formula, space group, method, La 5d PDOS at E_F (states/eV/La atom), La 4f PDOS at E_F (states/eV/La atom), Ir 5d PDOS at E_F (states/eV/Ir atom), P 3p PDOS at E_F (states/eV/P atom), N 2p PDOS at E_F (states/eV/N atom)
LaIrPN, "P4/nmm, no. 129", r²SCAN, 0.34, 0.10, 0.17, 0.079, 0.061